At the r²SCAN+rVV10 level, Er2MgSe4 (space group Pnma) shows a heat of formation of -1.95 eV per atom.